## AlCuLiSc(331) slab (F-43m, cubic)
r2SCAN meta-GGA results
surface energy σ: 1.44 J m⁻²

## Ge3SiTa2(10-12) slab (P3_112, trigonal)
r2SCAN meta-GGA results
surface energy σ: 1.56 J m⁻²

## CaHgI2(11-20) slab (R-3m, rhombohedral), 11.0 Å thick film
N12 results
remark: doubtful: it includes the strain energy of another functional's geometry
surface energy σ: 0.12 J m⁻²

## spinel CuInS4Sn(103) slab (Imma, orthorhombic)
r2SCAN meta-GGA results
surface energy σ: 0.53 J m⁻²

## AlCaO6SrTa(110) slab (I-4, tetragonal)
r2SCAN meta-GGA results
surface energy σ: 1.40 J m⁻²

## Cd2Hg(21-30) slab (P6_3/mmc, hexagonal)
r²SCAN+rVV10 results
surface energy σ: 0.71 J m⁻²

## sodium perrhenate (NaReO4) (I4_1/a, tetragonal), (001)-oriented surface
r2SCAN meta-GGA results
surface energy σ: 0.25 J m⁻²

## F8NaO4Rb4VW(011) slab (Pmm2, orthorhombic)
r²SCAN+rVV10 results
surface energy σ: 0.36 J m⁻²

## Co3Fe13(102) slab (P4/mmm, tetragonal)
r2SCAN meta-GGA results
surface energy σ: 2.70 J m⁻²

## AlAu2(001) slab (Pnma, orthorhombic), outermost layer Au, subsurface Au and Al
r2SCAN meta-GGA results
surface energy σ: 1.17 J m⁻²

## yttrium tetraboride (YB4) (P4/mbm, tetragonal), (221)-oriented surface
r2SCAN meta-GGA results
surface energy σ: 2.00 J m⁻²

## LaNiP2Rh(100) slab (P4/nmm, tetragonal), 12.2 Å thick film
HSE06 hybrid DFT results
remark: doubtful: it includes the strain energy of another functional's geometry
surface energy σ: 1.07 J m⁻²